{"formula": "Ag2 Al1 S4 Sb1", "sg": "P1", "xc": "r2SCAN meta-GGA", "bulk/shear modulus ratio": 3.27, "longitudinal acoustic velocity [km s⁻¹]": 3.74, "shear sound velocity [km s⁻¹]": 1.74, "average sound speed v_avg [km s⁻¹]": 1.96, "Debye temp. [K]": 206, "minimum lattice thermal conductivity [W/m-K]": 0.50}
{"formula": "Ag7 Al4 Mg1", "sg": "P-3m1", "xc": "r2SCAN meta-GGA", "remark": "metallic, and in good metals electrons carry most of the heat", "bulk/shear modulus ratio": 3.41, "longitudinal acoustic velocity [km s⁻¹]": 4.34, "shear sound velocity [km s⁻¹]": 1.99, "average sound speed v_avg [km s⁻¹]": 2.24, "Debye temp. [K]": 262, "minimum lattice thermal conductivity [W/m-K]": 0.71}
{"formula": "Hf1 In3 Zr12", "sg": "P4/mmm", "xc": "r2SCAN meta-GGA", "remark": "metallic, and in good metals electrons carry most of the heat", "bulk/shear modulus ratio": 1.99, "longitudinal acoustic velocity [km s⁻¹]": 4.69, "shear sound velocity [km s⁻¹]": 2.57, "average sound speed v_avg [km s⁻¹]": 2.87, "Debye temp. [K]": 302, "minimum lattice thermal conductivity [W/m-K]": 0.68}
{"formula": "Ag4 Ca1 In2 Sr1", "sg": "R-3m", "xc": "r2SCAN meta-GGA", "remark": "metallic, and in good metals electrons carry most of the heat", "bulk/shear modulus ratio": 1.82, "longitudinal acoustic velocity [km s⁻¹]": 3.05, "shear sound velocity [km s⁻¹]": 1.72, "average sound speed v_avg [km s⁻¹]": 1.91, "Debye temp. [K]": 197, "minimum lattice thermal conductivity [W/m-K]": 0.43}
{"formula": "Ta3SnB2", "sg": "P63/mmc", "xc": "r2SCAN meta-GGA", "remark": "metallic, and in good metals electrons carry most of the heat", "bulk/shear modulus ratio": 1.73, "longitudinal acoustic velocity [km s⁻¹]": 5.20, "shear sound velocity [km s⁻¹]": 2.97, "average sound speed v_avg [km s⁻¹]": 3.30, "Debye temp. [K]": 400, "minimum lattice thermal conductivity [W/m-K]": 1.0}
{"formula": "Al2 Cr1 Ir2 Mn1 Ti2", "sg": "P-4m2", "xc": "r2SCAN meta-GGA", "bulk/shear modulus ratio": 1.56, "longitudinal acoustic velocity [km s⁻¹]": 6.25, "shear sound velocity [km s⁻¹]": 3.67, "average sound speed v_avg [km s⁻¹]": 4.07, "Debye temp. [K]": 505, "minimum lattice thermal conductivity [W/m-K]": 1.3}
{"formula": "Ac1 As1 O2 Zr1", "sg": "Cmcm", "xc": "r2SCAN meta-GGA", "remark": "metallic, and in good metals electrons carry most of the heat", "bulk/shear modulus ratio": 1.76, "longitudinal acoustic velocity [km s⁻¹]": 5.24, "shear sound velocity [km s⁻¹]": 2.98, "average sound speed v_avg [km s⁻¹]": 3.31, "Debye temp. [K]": 374, "minimum lattice thermal conductivity [W/m-K]": 0.90}
{"formula": "Ba2 Ge1 Se2 Te2", "sg": "P2_1/m", "xc": "r²SCAN+rVV10", "bulk/shear modulus ratio": 2.04, "longitudinal acoustic velocity [km s⁻¹]": 3.05, "shear sound velocity [km s⁻¹]": 1.66, "average sound speed v_avg [km s⁻¹]": 1.85, "Debye temp. [K]": 170, "minimum lattice thermal conductivity [W/m-K]": 0.34}
{"formula": "hexagonal HoH3", "xc": "r2SCAN meta-GGA", "bulk/shear modulus ratio": 1.42, "longitudinal acoustic velocity [km s⁻¹]": 4.73, "shear sound velocity [km s⁻¹]": 2.85, "average sound speed v_avg [km s⁻¹]": 3.15, "Debye temp. [K]": 447, "minimum lattice thermal conductivity [W/m-K]": 1.3}
{"formula": "RbSbS2", "sg": "P-1", "xc": "r²SCAN+rVV10", "bulk/shear modulus ratio": 1.80, "longitudinal acoustic velocity [km s⁻¹]": 3.12, "shear sound velocity [km s⁻¹]": 1.76, "average sound speed v_avg [km s⁻¹]": 1.96, "Debye temp. [K]": 190, "minimum lattice thermal conductivity [W/m-K]": 0.39}
{"formula": "Cu1 Ga2 Ni9", "sg": "P4/mmm", "xc": "r2SCAN meta-GGA", "remark": "metallic, and in good metals electrons carry most of the heat", "bulk/shear modulus ratio": 2.37, "longitudinal acoustic velocity [km s⁻¹]": 5.87, "shear sound velocity [km s⁻¹]": 3.05, "average sound speed v_avg [km s⁻¹]": 3.41, "Debye temp. [K]": 457, "minimum lattice thermal conductivity [W/m-K]": 1.3}
{"formula": "Ca2 Ni1 Rh4 Sb3", "sg": "P-4m2", "xc": "r2SCAN meta-GGA", "remark": "metallic, and in good metals electrons carry most of the heat", "bulk/shear modulus ratio": 3.71, "longitudinal acoustic velocity [km s⁻¹]": 4.53, "shear sound velocity [km s⁻¹]": 2.02, "average sound speed v_avg [km s⁻¹]": 2.28, "Debye temp. [K]": 251, "minimum lattice thermal conductivity [W/m-K]": 0.65}
{"formula": "Mo1 Nb1 O6 Sr2", "sg": "P2_1/c", "xc": "r²SCAN+U", "bulk/shear modulus ratio": 2.07, "longitudinal acoustic velocity [km s⁻¹]": 6.91, "shear sound velocity [km s⁻¹]": 3.74, "average sound speed v_avg [km s⁻¹]": 4.18, "Debye temp. [K]": 527, "minimum lattice thermal conductivity [W/m-K]": 1.4}
{"formula": "B4 Cr1 La1", "sg": "Pbam", "xc": "r2SCAN meta-GGA", "remark": "metallic, and in good metals electrons carry most of the heat", "bulk/shear modulus ratio": 1.11, "longitudinal acoustic velocity [km s⁻¹]": 8.15, "shear sound velocity [km s⁻¹]": 5.22, "average sound speed v_avg [km s⁻¹]": 5.73, "Debye temp. [K]": 767, "minimum lattice thermal conductivity [W/m-K]": 2.1}
{"formula": "Ag2 F8 Sr1 Zr1", "sg": "Pmmm", "xc": "r2SCAN meta-GGA", "bulk/shear modulus ratio": 3.12, "longitudinal acoustic velocity [km s⁻¹]": 4.48, "shear sound velocity [km s⁻¹]": 2.12, "average sound speed v_avg [km s⁻¹]": 2.39, "Debye temp. [K]": 291, "minimum lattice thermal conductivity [W/m-K]": 0.81}
{"formula": "ordered CrSe1.5S0.5", "sg": "P3m1", "xc": "r²SCAN+rVV10", "bulk/shear modulus ratio": 1.86, "longitudinal acoustic velocity [km s⁻¹]": 3.54, "shear sound velocity [km s⁻¹]": 1.98, "average sound speed v_avg [km s⁻¹]": 2.21, "Debye temp. [K]": 244, "minimum lattice thermal conductivity [W/m-K]": 0.58}
{"formula": "Ni4 Sc5 Zn1", "sg": "P4/mmm", "xc": "r2SCAN meta-GGA", "remark": "metallic, and in good metals electrons carry most of the heat", "bulk/shear modulus ratio": 2.41, "longitudinal acoustic velocity [km s⁻¹]": 5.55, "shear sound velocity [km s⁻¹]": 2.87, "average sound speed v_avg [km s⁻¹]": 3.21, "Debye temp. [K]": 378, "minimum lattice thermal conductivity [W/m-K]": 0.98}
{"formula": "Al3 Ba1 Pd1", "sg": "Cmcm", "xc": "r2SCAN meta-GGA", "remark": "metallic, and in good metals electrons carry most of the heat", "bulk/shear modulus ratio": 1.85, "longitudinal acoustic velocity [km s⁻¹]": 4.82, "shear sound velocity [km s⁻¹]": 2.70, "average sound speed v_avg [km s⁻¹]": 3.01, "Debye temp. [K]": 318, "minimum lattice thermal conductivity [W/m-K]": 0.72}
{"formula": "ordered Ba0.5Sr0.5S", "sg": "R-3m", "xc": "r²SCAN+rVV10", "bulk/shear modulus ratio": 1.65, "longitudinal acoustic velocity [km s⁻¹]": 4.75, "shear sound velocity [km s⁻¹]": 2.75, "average sound speed v_avg [km s⁻¹]": 3.05, "Debye temp. [K]": 293, "minimum lattice thermal conductivity [W/m-K]": 0.59}
{"formula": "ferroelectric perovskite CdTiO3", "sg": "Pna2_1", "experiment": "CdTiO3 (perovskite structure, Pnma): longitudinal speed of sound 7.36 km/s (polycrystal, bulk density 6.11 g/cm3); CdTiO3 (perovskite, Pnma): transverse speed of sound 3.99 km/s (isotropic aggregate)", "xc": "r2SCAN meta-GGA", "bulk/shear modulus ratio": 2.10, "longitudinal acoustic velocity [km s⁻¹]": 6.65, "shear sound velocity [km s⁻¹]": 3.59, "average sound speed v_avg [km s⁻¹]": 4.00, "Debye temp. [K]": 535, "minimum lattice thermal conductivity [W/m-K]": 1.6}
{"formula": "La2SiO5", "sg": "P21/c", "xc": "r2SCAN meta-GGA", "bulk/shear modulus ratio": 2.25, "longitudinal acoustic velocity [km s⁻¹]": 5.43, "shear sound velocity [km s⁻¹]": 2.87, "average sound speed v_avg [km s⁻¹]": 3.21, "Debye temp. [K]": 390, "minimum lattice thermal conductivity [W/m-K]": 1.0}
{"formula": "Al1 Au4 Y1 Zn2", "sg": "R-3m", "xc": "r2SCAN meta-GGA", "remark": "metallic, and in good metals electrons carry most of the heat", "bulk/shear modulus ratio": 3.39, "longitudinal acoustic velocity [km s⁻¹]": 3.57, "shear sound velocity [km s⁻¹]": 1.64, "average sound speed v_avg [km s⁻¹]": 1.85, "Debye temp. [K]": 210, "minimum lattice thermal conductivity [W/m-K]": 0.55}
{"formula": "ordered In0.5Al0.5F2", "sg": "C2/c", "xc": "r2SCAN meta-GGA", "bulk/shear modulus ratio": 2.20, "longitudinal acoustic velocity [km s⁻¹]": 4.06, "shear sound velocity [km s⁻¹]": 2.16, "average sound speed v_avg [km s⁻¹]": 2.41, "Debye temp. [K]": 302, "minimum lattice thermal conductivity [W/m-K]": 0.83}
{"formula": "Ca1 Ge2 La1 Pd4", "sg": "P-6m2", "xc": "r2SCAN meta-GGA", "remark": "metallic, and in good metals electrons carry most of the heat", "bulk/shear modulus ratio": 2.61, "longitudinal acoustic velocity [km s⁻¹]": 3.93, "shear sound velocity [km s⁻¹]": 1.98, "average sound speed v_avg [km s⁻¹]": 2.22, "Debye temp. [K]": 243, "minimum lattice thermal conductivity [W/m-K]": 0.59}